Compound  Symmetry  Functional  Remark  Result
BaGa3Al  I4mm, #107  PBEsol  -  unit cell volume 220.6 Å³; number of atoms in the cell 10; volume per atom 22.06 Å³
CeTiN2  R-3m, #166  r²SCAN  -  unit cell volume (hexagonal axes, 12 atoms) 145.6 Å³
Cs2CaI2Cl2  I4/mmm, #139  r²SCAN  -  unit cell volume (14 atoms) 657.3 Å³; volume per atom 46.95 Å³
Fe4CoGe2  R-3m, #166  r²SCAN  -  unit cell volume (hexagonal axes) 254.5 Å³; number of formula units Z 3; volume per atom 12.12 Å³
NaAgGaAlO4  Pc  r²SCAN+rVV10  -  unit cell volume 204.5 Å³; number of formula units Z 2; volume per atom 12.78 Å³
CdZn2Se3  Cmc21, #36  r²SCAN+rVV10  -  unit cell volume (Z = 4) 582.0 Å³
CaInF3  R3m, #160  r²SCAN  -  unit cell volume (hexagonal axes) 263.6 Å³; number of atoms in the cell 15
V7Sn  I4/mmm, #139  PBEsol  -  unit cell volume 222.3 Å³; number of atoms in the cell 16
half-Heusler LuPtSb  F-43m  LDA  -  unit cell volume 261.0 Å³; number of formula units Z 4
B2 HfRu  -  PBE  doubtful  unit cell volume 34.05 Å³; number of formula units Z 1; volume per atom 17.03 Å³
Ti5Ge3  P63/mcm, #193  PBE+D3  -  unit cell volume 248.8 Å³; number of atoms in the cell 16
Li2SnF6  Cmce  PBE  -  unit cell volume (36 atoms) 532.8 Å³; volume per atom 14.80 Å³
Fe2Co4CdSi  R-3m  PBEsol  -  unit cell volume (hexagonal axes, 24 atoms) 278.4 Å³
Fe3Al2Ge  P-3m1, #164  r²SCAN  doubtful  unit cell volume (Z = 1) 69.83 Å³; volume per atom 11.64 Å³
Ni2AlP  P21/c, #14  r²SCAN  -  unit cell volume (16 atoms) 195.1 Å³; volume per atom 12.20 Å³
NaBiS2  I41/amd, #141  PBE+D3(BJ)  -  unit cell volume 370.3 Å³; number of atoms in the cell 16
SrAu4S3  R-3c, #167  r²SCAN  -  unit cell volume (hexagonal axes) 1090 Å³; number of formula units Z 6; volume per atom 22.71 Å³
Hg2NCl  P63/mmc, #194  PET-OMat-S (machine-learned potential)  -  unit cell volume 446.0 Å³; number of formula units Z 4
ankerite (CaFe(CO3)2)  -  r²SCAN  -  unit cell volume (hexagonal axes) 326.7 Å³; number of formula units Z 3
Si2SnGe  Pmm2  LDA  -  unit cell volume 92.27 Å³; number of formula units Z 1
NiCu2Al  R-3m, #166  MACE-MPA-0 (machine-learned potential)  -  unit cell volume (hexagonal axes, 12 atoms) 149.6 Å³
MgWRu2  P4/mmm  r²SCAN  -  unit cell volume (4 atoms) 59.57 Å³
MnCo4Al3  R-3m, #166  SevenNet-0 (machine-learned potential)  -  unit cell volume (hexagonal axes) 276.6 Å³; number of atoms in the cell 24; volume per atom 11.52 Å³
InSn  P4/mmm  PBE  -  unit cell volume 55.89 Å³; number of formula units Z 1